DFT results

- NbCuSe2 (space group P63mc): PBEsol unit cell volume (Z = 2) 146.2 Å³
- triclinic Sc4S4Se (space group P-1): r2SCAN volume of the unit cell (Z = 1) 183.5 Å³, volume per atom 20.38 Å³
- LiCu4PBi2 (space group P4/mmm): PBEsol volume of the conventional unit cell 163.4 Å³, number of formula units Z 1, volume per atom 20.43 Å³
- zinc-blende ZnTe: PBE unit-cell volume (8 atoms) 237.8 Å³
- monoclinic KCuCl3 (space group P21/c): PBE conventional cell volume 573.6 Å³, number of atoms in the cell 20, volume per atom 28.68 Å³
- rhombohedral CaMn3O6 (space group R-3): r2SCAN volume of the unit cell (hexagonal axes, Z = 6) 644.4 Å³, volume per atom 10.74 Å³
- rhombohedral In2SbAlAs4 (space group R3m): HSE06 conventional cell volume (hexagonal axes, 24 atoms) 671.0 Å³
- HT-TiPtGe (space group Pnma): r2SCAN unit cell volume 186.8 Å³, number of formula units Z 4
- rhombohedral LiV(OH)6 (space group R3): r2SCAN+U+rVV10 unit-cell volume (hexagonal axes) 311.2 Å³, number of atoms in the cell 42, volume per atom 7.410 Å³
- Mg2Ag5In5 (space group Pmmm): r2SCAN unit cell volume 272.0 Å³, number of atoms in the cell 12
- RhVO4 (space group C2/m): r2SCAN+U unit cell volume 584.2 Å³, number of formula units Z 8
- hexagonal Mn4AuGeC2 (space group P-6m2): r2SCAN unit cell volume 93.44 Å³, number of atoms in the cell 8
- NbAsP (space group P2/c): PET-MAD-S 1.6 (machine-learned potential) cell volume 414.2 Å³, number of atoms in the cell 24
- tetragonal Co3AgNi4 (space group P4/mmm): MACE-MPA-0 (machine-learned potential) conventional cell volume 94.59 Å³, number of atoms in the cell 8, volume per atom 11.82 Å³
- tetragonal RuCoNiSi6 (space group I4mm): SCAN unit-cell volume 238.5 Å³, number of formula units Z 2, volume per atom 13.25 Å³
- tetragonal In2GaP3 (space group I-4m2): PBEsol+D3 unit cell volume 282.2 Å³, number of formula units Z 2
- pyrite TiO2: r2SCAN unit cell volume (Z = 4) 114.6 Å³
- rhombohedral Al2PAs (space group R3m): PBEsol unit cell volume (hexagonal axes) 259.9 Å³, number of formula units Z 3
- trigonal Ba3Ti2VO8 (space group P-3m1): r2SCAN+U unit cell volume (Z = 1) 217.7 Å³
- BaIrRh (space group Imma): MACE-MPA-0 (machine-learned potential) unit cell volume (12 atoms) 249.7 Å³
- orthorhombic BiTiO3Br (space group Pnma): HSE06 conventional cell volume (24 atoms) 445.0 Å³
- rhombohedral SrYAl3Ga (space group R3m): PBEsol cell volume (hexagonal axes, 18 atoms) 375.6 Å³, volume per atom 20.86 Å³
- tetragonal Fe2Be (space group I4/mcm): r2SCAN conventional cell volume 122.4 Å³, number of atoms in the cell 12
- Rb2MnHgCl6 (space group R-3): PBEsol (remark: not the ground state) volume of the conventional unit cell (hexagonal axes, Z = 3) 791.4 Å³
- Ag2ZnSiS2Te2 (space group C2): B3LYP cell volume 427.0 Å³, number of atoms in the cell 16
- monoclinic CdAl2Se4 (space group C2): PET-OMat-S+D3(BJ) (machine-learned potential) volume of the unit cell (Z = 2) 354.3 Å³
- rhombohedral Cu3VO3Te (space group R3m): MS-B86bl unit-cell volume (hexagonal axes, Z = 3) 417.2 Å³
- ScIr2In (space group Fm-3m): PET-OMAD-S (machine-learned potential) volume of the conventional unit cell 259.8 Å³, number of formula units Z 4, volume per atom 16.24 Å³
- Bi2SeCl (space group R-3m): r2SCAN+rVV10 volume of the unit cell (hexagonal axes, Z = 6) 748.1 Å³, volume per atom 31.17 Å³
- monoclinic Au2In2S3Se (space group C2): PET-MAD-S 1.6 (machine-learned potential) volume of the unit cell (16 atoms) 402.0 Å³
- Ba3SrSb4H4 (space group P1): PBEsol cell volume 320.0 Å³, number of formula units Z 1
- orthorhombic Cd2SeTe (space group Pmn21): BLYP volume of the conventional unit cell 280.0 Å³, number of atoms in the cell 8